Task: estimate the r2SCAN result for BaPd2InSn in P4/nmm.
Answer: mean Bader atomic volume of barium 26.5 Å3, mean Bader atomic volume of palladium 24.6 Å3, mean Bader atomic volume of indium 23.4 Å3 and mean Bader atomic volume of tin 24.0 Å3

Task: estimate the r²SCAN+U+rVV10 result for RbTlCo2Br8 in P-1.
Answer: mean Bader atomic volume of rubidium 30.3 Å3, mean Bader atomic volume of thallium 32.2 Å3, mean Bader atomic volume of cobalt 12.6 Å3 and mean Bader atomic volume of bromine 38.6 Å3

Q: What does r2SCAN give for ordered Mg0.25Zn0.75S in I-42m?
A: The mean Bader atomic volume of magnesium is 6.2 Å3, the mean Bader atomic volume of zinc is 13.3 Å3 and the mean Bader atomic volume of sulfur is 29.1 Å3.

Task: estimate the r2SCAN result for Lu2CoB6 in Pbam.
Answer: mean Bader atomic volume of lutetium 11.8 Å3, mean Bader atomic volume of cobalt 10.5 Å3 and mean Bader atomic volume of boron 9.0 Å3

Q: What does r²SCAN+rVV10 give for Ra3NBr3 in C2/m?
A: The mean Bader atomic volume of radium is 35.4 Å3, the mean Bader atomic volume of nitrogen is 22.9 Å3 and the mean Bader atomic volume of bromine is 45.0 Å3.

Q: What does r2SCAN give for V8Mo in I4/mmm?
A: The mean Bader atomic volume of vanadium is 13.0 Å3 and the mean Bader atomic volume of molybdenum is 18.8 Å3.

Task: estimate the r2SCAN result for SrTb2S4 in Pnma.
Answer: mean Bader atomic volume of strontium 19.0 Å3, mean Bader atomic volume of terbium 16.2 Å3 and mean Bader atomic volume of sulfur 30.6 Å3

Task: estimate the r2SCAN result for La6In5Bi in Immm.
Answer: mean Bader atomic volume of lanthanum 26.2 Å3, mean Bader atomic volume of indium 35.0 Å3 and mean Bader atomic volume of bismuth 39.6 Å3

Q: What does r2SCAN give for TiNi2Cu in I4/mmm?
A: The mean Bader atomic volume of titanium is 9.1 Å3, the mean Bader atomic volume of nickel is 12.8 Å3 and the mean Bader atomic volume of copper is 12.2 Å3.

Q: What does r2SCAN give for Sr3Pd3Ga2 in Cmcm?
A: The mean Bader atomic volume of strontium is 20.5 Å3, the mean Bader atomic volume of palladium is 29.9 Å3 and the mean Bader atomic volume of gallium is 20.7 Å3.

Task: estimate the r2SCAN result for CaSiAs2 in C2/c.
Answer: mean Bader atomic volume of calcium 14.9 Å3, mean Bader atomic volume of silicon 13.1 Å3 and mean Bader atomic volume of arsenic 33.5 Å3

Task: estimate the r2SCAN result for ZrAu3Al2 in P63/mmc.
Answer: mean Bader atomic volume of zirconium 14.5 Å3, mean Bader atomic volume of gold 24.7 Å3 and mean Bader atomic volume of aluminum 8.3 Å3

Q: What does r2SCAN give for Zr3Rh2Ag in P4/mmm?
A: The mean Bader atomic volume of zirconium is 14.4 Å3, the mean Bader atomic volume of rhodium is 22.2 Å3 and the mean Bader atomic volume of silver is 23.2 Å3.

Task: estimate the r2SCAN result for Ir12In2Si7 in P-6.
Answer: mean Bader atomic volume of iridium 18.7 Å3, mean Bader atomic volume of indium 15.6 Å3 and mean Bader atomic volume of silicon 7.8 Å3

Q: What does r2SCAN give for Ho2Pt in Pnma?
A: The mean Bader atomic volume of holmium is 18.4 Å3 and the mean Bader atomic volume of platinum is 36.0 Å3.

Task: estimate the r2SCAN result for Pd7ZnSb2 in I4/mmm.
Answer: mean Bader atomic volume of palladium 17.7 Å3, mean Bader atomic volume of zinc 11.6 Å3 and mean Bader atomic volume of antimony 18.9 Å3

Q: What does r2SCAN give for Mg6Au5Sn in Immm?
A: The mean Bader atomic volume of magnesium is 5.9 Å3, the mean Bader atomic volume of gold is 30.8 Å3 and the mean Bader atomic volume of tin is 30.3 Å3.

Task: estimate the r²SCAN+rVV10 result for Y4SiTe2S in P2/m.
Answer: mean Bader atomic volume of yttrium 16.4 Å3, mean Bader atomic volume of silicon 34.1 Å3, mean Bader atomic volume of tellurium 39.4 Å3 and mean Bader atomic volume of sulfur 29.1 Å3

Q: What does r2SCAN give for Ra3CdNb2O9 in P-3m1?
A: The mean Bader atomic volume of radium is 24.9 Å3, the mean Bader atomic volume of cadmium is 13.5 Å3, the mean Bader atomic volume of niobium is 9.1 Å3 and the mean Bader atomic volume of oxygen is 13.3 Å3.

Task: estimate the r2SCAN result for Y2Mn3Al9 in Cmcm.
Answer: mean Bader atomic volume of yttrium 15.8 Å3, mean Bader atomic volume of manganese 21.5 Å3 and mean Bader atomic volume of aluminum 15.8 Å3

Task: estimate the r2SCAN result for Pt7SnP2 in I4/mmm.
Answer: mean Bader atomic volume of platinum 17.4 Å3, mean Bader atomic volume of tin 13.9 Å3 and mean Bader atomic volume of phosphorus 11.2 Å3

Q: What does r²SCAN+rVV10 give for BaSc2As2 in I4/mmm?
A: The mean Bader atomic volume of barium is 29.7 Å3, the mean Bader atomic volume of scandium is 13.4 Å3 and the mean Bader atomic volume of arsenic is 38.4 Å3.

Task: estimate the r2SCAN result for Y3Fe2Ru4 in P-1.
Answer: mean Bader atomic volume of yttrium 14.6 Å3, mean Bader atomic volume of iron 14.9 Å3 and mean Bader atomic volume of ruthenium 20.7 Å3

Task: estimate the r²SCAN+U result for RbBaUO4 in I4mm.
Answer: mean Bader atomic volume of rubidium 24.8 Å3, mean Bader atomic volume of barium 26.6 Å3, mean Bader atomic volume of uranium 15.1 Å3 and mean Bader atomic volume of oxygen 16.2 Å3

Task: estimate the r²SCAN+rVV10 result for Y4SnAsTe2 in P2/m.
Answer: mean Bader atomic volume of yttrium 16.8 Å3, mean Bader atomic volume of tin 40.7 Å3, mean Bader atomic volume of arsenic 35.6 Å3 and mean Bader atomic volume of tellurium 41.2 Å3

Q: What does r2SCAN give for Sr2Ni7P4 in Pmn21?
A: The mean Bader atomic volume of strontium is 17.3 Å3, the mean Bader atomic volume of nickel is 12.4 Å3 and the mean Bader atomic volume of phosphorus is 17.2 Å3.

Q: What does r²SCAN+rVV10 give for K2PdVS4 in Fddd?
A: The mean Bader atomic volume of potassium is 21.5 Å3, the mean Bader atomic volume of palladium is 20.5 Å3, the mean Bader atomic volume of vanadium is 9.7 Å3 and the mean Bader atomic volume of sulfur is 30.0 Å3.

Task: estimate the r2SCAN result for CsMnIO6 in P312.
Answer: mean Bader atomic volume of cesium 36.9 Å3, mean Bader atomic volume of manganese 6.8 Å3, mean Bader atomic volume of iodine 8.7 Å3 and mean Bader atomic volume of oxygen 15.0 Å3

Task: estimate the r²SCAN+U+rVV10 result for Cs3MoCl6 in P-31c.
Answer: mean Bader atomic volume of cesium 38.8 Å3, mean Bader atomic volume of molybdenum 14.2 Å3 and mean Bader atomic volume of chlorine 34.1 Å3

Task: estimate the r2SCAN result for Sr2PtGe2 in C2/m.
Answer: mean Bader atomic volume of strontium 20.1 Å3, mean Bader atomic volume of platinum 30.6 Å3 and mean Bader atomic volume of germanium 29.1 Å3

Task: estimate the r2SCAN result for La2NiGe in Pnma.
Answer: mean Bader atomic volume of lanthanum 25.1 Å3, mean Bader atomic volume of nickel 18.4 Å3 and mean Bader atomic volume of germanium 32.7 Å3

Task: estimate the r2SCAN result for Y6In5Ga in Cmmm.
Answer: mean Bader atomic volume of yttrium 18.4 Å3, mean Bader atomic volume of indium 33.8 Å3 and mean Bader atomic volume of gallium 30.8 Å3